First-principles data

Task: estimate the PET-OMAD-S (machine-learned potential) result for La4Bi3Te (lanthanum bismuth telluride) in Fmmm, orthorhombic.
Answer: volume per atom 35.2 Å3/atom

Q: What does DFT-r2SCAN give for intermetallic HfGaAl in Imma, orthorhombic?
A: The principal EFG component Vzz at the Hf site is 1.28 ×10²¹ V/m², the ηQ(Hf) is 0.11, the absolute value of eQV_zz/h at the hafnium nucleus is 104 MHz, the highest nuclear quadrupole resonance frequency of hafnium is 22.3 MHz, the principal EFG component Vzz at the Ga site is 3.10 ×10²¹ V/m² and the ηQ(Ga) is 0.41.

Task: estimate the DFT-r2SCAN result for intermetallic CaLaPt2Ga2 in P-3m1, trigonal.
Answer: N(EF) 0.61 per eV per atom

Q: What does Boltzmann equation in r2SCAN+rVV10 give for AgGaSnS4 (silver gallium tin sulfide) in I-4, tetragonal?
A: The κph anisotropy ratio (max/min, 300 K, r2SCAN-BTE) is 1.03, the κ_lat along the lowest-conductivity axis (T = 300 K, BTE, r²SCAN) is 2.56 W/(m·K), the mean fractional phonon linewidth ⟨Γ/ω⟩ at room temperature from vdW-corrected r²SCAN is 1.5 % and the average lattice thermal conductivity at room temperature from the Boltzmann transport equation with r2SCAN is 2.58 W/(m·K).

Q: What does DFT-r2SCAN give for AgZnAsS3 in Cc, monoclinic (remark: signs depend on the cell's orientation)?
A: The 33 component of the linear electro-optic tensor r is 6.00 pm/V, the 42 component of the linear electro-optic tensor r is 2.59 pm/V, the 31 component of the linear electro-optic tensor r is -2.08 pm/V, the 11 component of the linear electro-optic tensor r is -1.90 pm/V, the 62 component of the linear electro-optic tensor r is 1.56 pm/V and the 21 component of the linear electro-optic tensor r is 1.56 pm/V.

Task: estimate the r2SCAN+rVV10 result for C9H10N2 in P2_1, monoclinic.
Answer: occupation n_2p per C atom 2.8, occupied C 2p band centre relative to the VBM -4.72 eV, occupation n_1s per H atom 0.6, occupied H 1s band centre relative to the VBM -6.55 eV, occupation n_2p per N atom 3.5 and occupied N 2p band centre relative to the VBM -6.12 eV

Q: What does r2SCAN+rVV10 give for C16H8F4I2N2O2 in P-1?
A: The E(VB) − E(VB−1) is 0.55 eV.

Q: What does DFT-r2SCAN give for intermetallic MnPtGa in P-6m2, hexagonal?
A: The Fermi-level DOS including spin-orbit effects is 0.37 per eV per atom.

Q: What does DFT-PBEsol give for ordered CaSe0.5S0.5 in R-3m, rhombohedral?
A: The theoretical energy gap is 1.92 eV.

Q: What does DFT-r2SCAN give for Y6Mg23C (yttrium magnesium carbide) in Fm-3m, cubic?
A: The heat of formation is -0.12 eV atom⁻¹.

Task: estimate the DFT-r2SCAN result for intermetallic Pd9AgAl2 in P4/mmm, tetragonal.
Answer: imaginary part of the interband dielectric function at 3 eV 9.9 and imaginary part of the interband dielectric function at 5 eV 5.4

Task: estimate the DFT-r2SCAN result for a (11-20) slab of Y3NiAl3Si2 (yttrium nickel aluminum silicide) in P-62m, hexagonal (ISPIN = 1).
Answer: surface energy per unit area 1.34 J/m2

Q: What does r2SCAN+U+rVV10 give for Nb2VO7 (niobium vanadium oxide) in Pnna, orthorhombic (remark: the magnetic order is undecided)?
A: The largest local moment is 0.79 μB, the spontaneous magnetization is 0.10 T and the magnetic energy difference ΔE = E_other − EFM (lowest-energy other order) is 0.0 meV per magnetic atom.

Task: estimate the DFT-r2SCAN result for FrLiCm2O4 in Cmcm, orthorhombic.
Answer: splitting between the top valence band and the next same-spin band 0.00 eV

Q: What does DFT-r2SCAN give for CaSi2O5 in P-1, triclinic (T = 600 K)?
A: The frequency ω at which the normalized cumulative κL reaches 50% is 97 1/cm and the frequency ω at which the normalized cumulative κL reaches 90% is 415 1/cm.

Task: estimate the r2SCAN+rVV10 result for Ho5CoSb2 (holmium cobalt antimonide) in Pnma, orthorhombic (remark: metallic, and in good metals electrons carry most of the heat).
Answer: bulk modulus divided by modulus of rigidity 1.71, vl 3.60 km s⁻¹, sound velocity vT (shear mode) 2.06 km s⁻¹, mean sound velocity vm 2.29 km s⁻¹, Debye temperature (ΘD) 233 K and minimum phonon thermal conductivity 0.50 W/(m·K)

Task: estimate the r2SCAN+rVV10 result for the (11-23) intermetallic CsK2 surface in P6_3/mmc, hexagonal.
Answer: surface energy per unit area 0.13 J/m2

Q: What does DFT-r2SCAN give for Ag5Cl5F2 in C2/m, monoclinic?
A: The Ag 4d projected DOS at the Fermi level (states/eV per Ag atom) is 0.44, the Cl 3p projected DOS at the Fermi level (states/eV per Cl atom) is 0.35 and the F 2p projected DOS at the Fermi level (states/eV per F atom) is 0.20.

Q: What does r2SCAN+rVV10 with HSE06 band edges give for Li on Hg's site in Cu2HgSnTe2Se2 in C2 (in the growth that favours it most)?
A: The formation energy in the 0 charge state with the Fermi level at the valence band maximum is 0.43 eV and the formation energy in the -1 charge state with the Fermi level at the valence band maximum is 0.47 eV.

Q: What does r2SCAN with HSE06 band edges give for a Sn antisite on the Y site (SnY) in YSnF7 (yttrium tin fluoride) in P2_1/c, monoclinic?
A: The E(0/+1) - E_VBM is 4.98 eV, the donor ionization energy (0/+1) is 2.69 eV, the acceptor ionization energy (-1/0) is 5.16 eV and the E_CBM - E(-1/0) is 2.50 eV.

Q: What does DFT-HSE06 give for intermetallic Zr2PdZn2 in P4/mbm, tetragonal?
A: The DOS within ~0.4 eV of EF is 0.561 states/eV per atom.

Task: estimate the DFT-r2SCAN result for intermetallic NaCa2 in P4/nmm, tetragonal.
Answer: volume per atom 41.0 Å3/atom

Q: What does HSE12 give for Fr6S2IBr in P-6m2?
A: The volume per atom is 56.3 Å3/atom.

Task: estimate the r2SCAN+rVV10 result for Na2HfTe2S in C2/m, monoclinic.
Answer: average partial charge on sodium by Bader partitioning 0.85 e, average partial charge on hafnium by Bader partitioning 2.04 e, average partial charge on tellurium by Bader partitioning -1.21 e and average partial charge on sulfur by Bader partitioning -1.32 e

Q: What does DFT-r2SCAN give for Ag2FeGeSe4 in Pmn2_1, orthorhombic?
A: The principal EFG component Vzz at the Ag site is -4.44 ×10²¹ V/m², the ηQ(Ag) is 0.58, the principal EFG component Vzz at the Fe site is -12.4 ×10²¹ V/m², the ηQ(Fe) is 0.37, the principal EFG component Vzz at the Ge site is 0.92 ×10²¹ V/m² and the ηQ(Ge) is 0.79.

Task: estimate the r2SCAN+rVV10 result for ScTe3 (scandium telluride) in Cmcm, orthorhombic.
Answer: avg. Bader vol. (Sc) 12.4 Å³ and avg. Bader vol. (Te) 33.2 Å³

Q: What does DFT-r2SCAN give for intermetallic EuGa in C2/m, monoclinic?
A: The modulus of rigidity (G) is 20.3 GPa, the Young's modulus is 51.7 GPa, the Poisson coefficient is 0.27, the mass per unit volume is 7.13 g/cm3, the inverse volume compressibility is 36.5 GPa and the universal elastic anisotropy (AU) is 2.3.

Task: estimate the r2SCAN+rVV10 result for Lu2SnAt2 in R-3m, rhombohedral.
Answer: principal EFG component Vzz at the Lu site 1.64 ×10²¹ V/m², ηQ(Lu) 0.00, absolute value of eQV_zz/h at the lutetium nucleus 138 MHz, highest nuclear quadrupole resonance frequency of lutetium 29.6 MHz, principal EFG component Vzz at the Sn site 0.37 ×10²¹ V/m² and ηQ(Sn) 0.00

Task: estimate the DFT-r2SCAN result for VRh3 on ZnSe(110).
Answer: interfacial energy per unit area (γ_int) 0.97 J/m2

Task: estimate the DFT-r2SCAN result for KSc8Se6S6 in P-3m1, trigonal.
Answer: K0 25 GPa

Q: What does DFT-r2SCAN give for intermetallic TiGaAl in Cmcm, orthorhombic?
A: The occupation n_3d per Ti atom is 3.0, the mean energy of the filled titanium 3d states measured from the Fermi level is -1.38 eV, the occupation n_4s per Ga atom is 1.1, the mean energy of the filled gallium 4s states measured from the Fermi level is -6.35 eV, the occupation n_4p per Ga atom is 2.3 and the mean energy of the filled gallium 4p states measured from the Fermi level is -3.13 eV.

Q: What does r2SCAN+rVV10, from the Fermi surface give for CuTe (copper telluride) in Fm-3m, cubic?
A: The average plasma frequency ωp is 7.81 eV.